{"formula": "Cu2InGaSe2S2", "sg": "Fmm2", "xc": "PBEsol", "cell volume V [Å³]": 672.8, "number of formula units Z": 4}
{"formula": "Al₂SiO₅", "sg": "C2/c", "xc": "SevenNet-l3i5 (machine-learned potential)", "cell volume (Z = 4) [Å³]": 277.9}
{"formula": "In₃AlP₂As₂", "sg": "R3m", "xc": "r²SCAN", "unit cell volume (hexagonal axes) [Å³]": 615.9, "number of formula units Z": 3}
{"formula": "SnHfO₂S", "sg": "P4/mmm", "xc": "PBEsol", "conventional cell volume (5 atoms) [Å³]": 84.20, "volume per atom [Å³]": 16.84}
{"formula": "RbK2Br3", "sg": "P-3m1", "xc": "r²SCAN", "unit-cell volume [Å³]": 227.0, "number of atoms in the cell": 6}
{"formula": "Li3Ga2C3", "sg": "P-3m1", "xc": "r2SCAN+rVV10", "conventional cell volume (16 atoms) [Å³]": 200.0, "volume per atom [Å³]": 12.50}
{"formula": "K₂BO₂(OH)", "sg": "Pnma", "xc": "r²SCAN", "conventional cell volume (Z = 4) [Å³]": 397.0, "volume per atom [Å³]": 14.18}
{"formula": "NbAg2Au", "sg": "I4/mmm", "xc": "MACE-MPA-0 (machine-learned potential)", "remark": "doubtful: it relaxed to a cell whose proportions differ from the given one's by over 8%", "volume of the conventional unit cell [Å³]": 143.5, "number of atoms in the cell": 8}
{"formula": "rhombohedral polonium", "xc": "PBEsol", "cell volume V (hexagonal axes, 3 atoms) [Å³]": 107.3}
{"formula": "Fe2Co4NiPtB4", "sg": "Amm2", "xc": "PBEsol", "volume of the conventional unit cell [Å³]": 216.1, "number of formula units Z": 2}
{"formula": "C2H3ClCu2N4S", "sg": "C2/c", "xc": "r2SCAN+rVV10", "volume of the conventional unit cell (104 atoms) [Å³]": 1318}
{"formula": "WMoSSe₃", "sg": "Pmn2₁", "xc": "PET-OMAD-S+D3(BJ) (machine-learned potential)", "unit-cell volume [Å³]": 218.2, "number of formula units Z": 2}
{"formula": "CsLaSnSe₄ (cesium lanthanum tin selenide)", "sg": "P2₁", "xc": "r2SCAN+rVV10", "unit cell volume [Å³]": 474.6, "number of atoms in the cell": 14}
{"formula": "Cd₈Si₈Sb₁₅Se", "sg": "C2", "xc": "HSEsol", "volume of the unit cell (64 atoms) [Å³]": 1868}
{"formula": "Ta2C3", "sg": "Pnma", "xc": "PBEsol", "volume of the conventional unit cell [Å³]": 213.7, "number of formula units Z": 4}
{"formula": "CaLa2Zn3", "sg": "P4/mmm", "xc": "PET-MAD-S 1.6 (machine-learned potential)", "volume of the conventional unit cell [Å³]": 154.6, "number of atoms in the cell": 6, "volume per atom [Å³]": 25.77}